When Hf2Br6Cl (C2) is calculated with r²SCAN+rVV10, the mass fraction released as Br in the first step is 18.3 %.